According to r²SCAN, yttrium heptatantalate (YTa7O19) [No. 188] has a conventional cell volume of 664.7 Å³ and a number of formula units Z of 2.
At the r²SCAN level, CoNi5 [No. 189] shows a conventional cell volume (Z = 1) of 63.24 Å³.
According to GGA-PBEsol, ordered HfCuSn0.5Si0.5As0.25P0.75 [No. 42] has a conventional cell volume of 1015 Å³ and a number of atoms in the cell of 64.
At the TM level, Mg6TiSe8 [No. 225] shows a conventional cell volume (Z = 4) of 1261 Å³.
At the HSEsol level, Ba16Al7TiSnSb7S40 [No. 8] shows a conventional cell volume (Z = 2) of 3804 Å³.
At the r²SCAN level, alpha-magnesium orthosilicate shows a conventional cell volume of 289.2 Å³, a number of atoms in the cell of 28 and a volume per atom of 10.33 Å³.
At the r2SCAN+rVV10 level, LaRh2Si2 [No. 139] shows a conventional cell volume (10 atoms) of 174.4 Å³.
At the r²SCAN level, Li5BiMgSn5O16 [No. 20] shows a conventional cell volume (112 atoms) of 1341 Å³.
At the MS-PBEl level, CaPbTe2 [No. 123] shows a conventional cell volume (Z = 1) of 136.5 Å³.
At the r2SCAN+U level, FePdF6 [No. 2] shows a conventional cell volume of 100.9 Å³ and a number of atoms in the cell of 8.
At the PBE+D3(BJ) level, SbVS4 [No. 156] shows a conventional cell volume of 119.3 Å³ and a number of formula units Z of 1.
According to GGA-PBE, tridymite-type aluminium phosphate [No. 186] has a conventional cell volume (12 atoms) of 215.5 Å³.
According to HSE, Nb2TaMo3 [No. 99] has a conventional cell volume of 99.16 Å³ and a number of atoms in the cell of 6.
According to MACE-MPA-0 (machine-learned potential), Ti2W2C3 [No. 160] has a conventional cell volume (hexagonal axes) of 235.0 Å³ and a number of formula units Z of 3.
At the r²SCAN level, MnPt5Ga [No. 123] shows a conventional cell volume (7 atoms) of 110.0 Å³.
At the DFT-LDA level, TaMoPtNi [No. 47] shows a conventional cell volume (4 atoms) of 56.59 Å³ and a volume per atom of 14.15 Å³.